Calculations on HfOS in P4/nmm, No. 129 with r²SCAN+rVV10 yield a unit cell volume (Z = 2) of 80.28 Å³.
With GFN1-xTB (tight binding), we obtain for 2H-WS2 in P63/mmc (remark: doubtful: it relaxed to a cell whose proportions differ from the given one's by over 8%) a cell volume V (Z = 2) of 102.5 Å³.